Simulation summary

Formula & Space group & System & Method & Remark & Result \\
\hline
La2CuFeO6 & P21/c & - & r2SCAN+U and HSE06 & - & high-frequency relative permittivity 8.17; vibrational part of the static dielectric constant 21.0; refraction index 2.86; birefringence Δn 0.065; optical reflectivity at photon energies below E$_{g}$ 0.232; electronic polarizability volume 19.9 Å³ per formula unit \\
V2SiO4 & Fd-3m & temperature: 300 & r2SCAN+U & - & four-phonon contribution to the total scattering rate of heat-carrying phonons at 300 K (BTE, r2SCAN+U) 8.3 %; phonon mean free path at 50% cumulative lattice thermal conductivity at 300 K (BTE, r2SCAN+U) 94.2 nm \\
PbZrSi$_{2}$Se$_{6}$ & P312 & - & HSE & - & computed direct gap E$_{g}$^dir 2.00 eV \\
CeMnNiGe$_{2}$ & I$\bar{4}$m2 & - & LDA & - & computed band gap E$_{g}$ 0.00 eV \\
CaCoPt$_{2}$Si$_{2}$ & Cmmm & - & r²SCAN & - & imaginary dielectric function ε$_{2}$ (interband only) at 0.5 eV 30; imaginary dielectric function ε$_{2}$ (interband only) at 0.75 eV 25; imaginary dielectric function ε$_{2}$ (interband only) at 1 eV 17; imaginary dielectric function ε$_{2}$ (interband only) at 1.25 eV 15; imaginary dielectric function ε$_{2}$ (interband only) at 1.5 eV 16; imaginary dielectric function ε$_{2}$ (interband only) at 2 eV 13 \\
K$_{2}$CaNpF$_{8}$ & I$\bar{4}$m2 & - & r²SCAN & - & magnitude of m$_{s}$(Np) with SOC 2.53 Bohr magnetons; total spin magnetic moment with spin-orbit coupling 2.88 μB per formula unit \\
C$_{8}$H$_{10}$FeO$_{4}$ & P$\bar{1}$ & - & r2SCAN+rVV10 & - & Weiss constant θ 307 K \\
tetragonal SnO$_{2}$(101) on a monoclinic Ga$_{2}$O$_{3}$(100) substrate & - & - & r2SCAN+rVV10 with HSE06 band edges & - & barrier height for holes going from SnO$_{2}$ to Ga$_{2}$O$_{3}$ 0.222 eV; barrier height for electrons going from Ga$_{2}$O$_{3}$ to SnO$_{2}$ -1.09 eV \\
BaNbS3 & P63/mmc & (11-20) surface, ending in half a plane of S over BaNbS & r²SCAN & - & mean tensile surface stress (τ$_{11}$ + τ$_{22}$)/2 -0.1 N/m \\
Sr3MoS6 & P21/c & - & r²SCAN & - & average first-shell bond length around the S site 2.403 Å \\
Cu2Bi4Te & R-3m & - & r2SCAN+rVV10 & - & formation energy per atom 0.07 eV/atom \\
C$_{4}$H$_{6}$N$_{2}$O & Fdd2 & - & r2SCAN+rVV10 & - & ΔE(VB1–VB2) 0.15 eV \\
AsTe & Fm-3m & +1% uniaxial strain along [001], other dimensions held & OFR2 & - & near-Fermi-level density of states (DOS, window half-width ≈ 0.2 eV) 0.507 states/eV per atom; mean Fermi speed 15.12 10⁵ m/s; strain energy E$_{s}$ 1.044 meV per atom; uniaxial stress (tension positive) 1.464 GPa \\
Sr$_{4}$Au$_{3}$Al & Pmm2 & - & r²SCAN & - & L* 75; CIELAB a* 6; CIELAB b* (+ yellow, − blue) 12; C* (CIELAB color) 13 \\
Hf4InC2Bi & P-6m2 & - & r²SCAN & - & electronic density of states at the Fermi level N(E$_{F}$) 0.24 per eV per atom \\
Rb$_{3}$Cu$_{2}$MgF$_{9}$ & Cmcm & - & r²SCAN & - & volume 13.8 A^3/atom \\
TaNbN2 & Pc & - & GGA-PBEsol & - & formation energy per atom -1.34 eV/atom \\
PtW deposited on amorphous ZrO$_{2}$ & - & - & r2SCAN with HSE06 band edges & a learned potential made the glass; doubtful & φ$_{Bp}$ 3.50 eV \\
Sr2RhN & P4/mmm & - & r2SCAN+rVV10 & - & elastic stiffness C11 101 GPa; elastic stiffness C12 22.8 GPa; elastic stiffness C13 19.9 GPa; elastic stiffness C33 291 GPa; elastic stiffness C44 9.0 GPa; elastic stiffness C66 29.5 GPa \\
Hf$_{2}$GaC & R$\bar{3}$m & (10$\bar{1}$1) face, terminated by a half-occupied layer of Ga over Hf & r²SCAN & - & mean tensile surface stress (τ$_{11}$ + τ$_{22}$)/2 1.4 N/m \\
Y$_{7}$C$_{2}$Sb$_{3}$ & Cmmm & - & r²SCAN & - & 4d orbital population per Y atom (occupied states) 2.1; 2p orbital population per C atom (occupied states) 3.3; band center ε_2p − E$_{F}$ of occupied C states -2.66 eV; 5s orbital population per Sb atom (occupied states) 1.5; band center ε_5s − E$_{F}$ of occupied Sb states -9.98 eV; 5p orbital population per Sb atom (occupied states) 3.8 \\
Sr$_{2}$GaTaO$_{6}$ & I4/m & Ga on the Ta site ($\mathrm{Ga_{Ta}}$) & r2SCAN with HSE06 band edges & - & unpaired electron count at charge 0 2; unpaired electron count at charge -1 1; unpaired electron count at charge -2 0.00 \\
Hf$_{4}$AlSnC$_{2}$ & P$\bar{6}$m2 & - & PBEsol + spin-orbit coupling & - & ω$_{p}$ 4.0 eV; root-mean-square Fermi velocity 0.59 ×10⁶ m/s; total density of states at E$_{F}$ (spin up + spin down) 0.29 per eV per atom; EPC constant λ 0.25; electron-phonon coupling parameter for transport 0.26; phonon energy at 50% of the integrated transport EPC strength λ$_{tr}$ 18 meV \\
Cs$_{2}$HfBr$_{4}$F$_{2}$ & I4/mmm & - & r2SCAN+rVV10 & - & E$_{hull}$ 68 meV per atom; E$_{coh}$ 4.27 eV/atom; ρ$_{calc}$ 4.58 g/cc; formation enthalpy with spin-orbit coupling -2.494 eV/atom \\